Calculated properties

Formula, Space group, Method, Unit cell volume (Z = 1) [Å³]
As4HfNi3PdTiZr, Pm, r2SCAN meta-GGA, 174.9